DFT results

Task: estimate the GFN1-xTB (tight binding) result for hexagonal-diamond Ge in P63/mmc.
Answer: cell volume V 97.39 Å³ and number of atoms in the cell 4

Task: estimate the HSEsol result for CoNi3Cu2 in P-3m1.
Answer: cell volume V 133.0 Å³, number of atoms in the cell 12 and volume per atom 11.09 Å³

Task: estimate the PBEsol result for Hg<sub>3</sub>SeTe<sub>2</sub> in Imm2.
Answer: cell volume V 391.6 Å³ and number of atoms in the cell 12

Q: What does rev-vdW-DF2 give for PtMo<sub>2</sub>VSe<sub>8</sub> in P2/m?
A: The cell volume V is 248.7 Å³ and the number of formula units Z is 1.

Q: What does r2SCAN give for Ra2SiO4 in P213?
A: The cell volume V is 577.1 Å³ and the number of formula units Z is 4.

Task: estimate the r2SCAN result for Ti9Mo3Si4B2 in P-62m.
Answer: cell volume V 258.3 Å³ and number of formula units Z 1

Task: estimate the r2SCAN result for Mn2RuSn3 in Cmmm.
Answer: cell volume V 238.6 Å³, number of atoms in the cell 12 and volume per atom 19.88 Å³

Task: estimate the LDA result for ZnLi<sub>3</sub> in Fm-3m.
Answer: cell volume V 237.6 Å³ and number of formula units Z 4

Task: estimate the PBEsol result for TaP in P-6m2.
Answer: cell volume V (2 atoms) 31.07 Å³ and volume per atom 15.53 Å³

Task: estimate the PBE result for SnCd<sub>3</sub>Te<sub>4</sub> in P4/mmm.
Answer: cell volume V (Z = 1) 237.6 Å³

Q: What does r2SCAN give for HgZn<sub>3</sub>Sr<sub>4</sub>O<sub>8</sub> in R-3m?
A: The cell volume V (hexagonal axes) is 927.2 Å³, the number of formula units Z is 3 and the volume per atom is 19.32 Å³.

Q: What does r2SCAN+rVV10 give for AlRbF<sub>4</sub> in I4/mcm?
A: The cell volume V is 1678 Å³ and the number of formula units Z is 20.

Q: What does PBEsol give for Sn<sub>2</sub>AuAg<sub>5</sub> in Amm2?
A: The cell volume V is 291.3 Å³ and the number of formula units Z is 2.

Task: estimate the r2SCAN result for Pt<sub>5</sub>HfP in P4/mmm.
Answer: cell volume V 110.6 Å³, number of formula units Z 1 and volume per atom 15.80 Å³

Q: What does HSE06 give for Zn<sub>6</sub>Cu<sub>12</sub>Ge<sub>5</sub>PoSe<sub>24</sub> in C2?
A: The cell volume V (96 atoms) is 2166 Å³ and the volume per atom is 22.56 Å³.

Task: estimate the optB88-vdW result for Ir2CuAl6 in P-3m1.
Answer: cell volume V (Z = 1) 152.6 Å³